Simulation summary

Formula & Space group & Case & Functional & Average isomer shift relative to Ru metal [mm/s] \\
\hline
tetragonal Sr₄CuRu₃O₁₂ & I4/mmm, No. 139 & 99Ru Mössbauer spectrum & r2SCAN & -0.13 \\
orthorhombic CsK₅Ru₂O₉ & Pnma, No. 62 & 99Ru Mössbauer spectrum & r2SCAN & 0.42 \\
trigonal VMnRu & P3m1, No. 156 & 99Ru Mössbauer spectrum & r2SCAN & 0.03 \\
tetragonal Mg₂Ru₅GaP₂ & P4/mbm, No. 127 & 99Ru Mössbauer spectrum & r2SCAN & -0.52 \\